Computed values

| Crystal | Theory | Atomic volume at 300 K with phonon contributions (PBEsol) [Å3/atom] |
|---|---|---|
| L12 HfAl3 | PBEsol, at 300 K with vibrations | 16.87 |